Computed values

[DFT (r2SCAN)] In3ZnSr4 [P4/mmm]: cell volume V (Z = 1) = 260.2 Å³
[hybrid DFT (HSE06)] Bi2GeO5 [Cmc21]: cell volume V = 475.8 Å³, number of formula units Z = 4, volume per atom = 14.87 Å³
[PET-OMat-S (machine-learned potential)] Lu2S2Te [Immm]: cell volume V (10 atoms) = 284.4 Å³
[DFT (r2SCAN)] Mg3Sc [Fm-3m]: cell volume V = 359.0 Å³, number of formula units Z = 4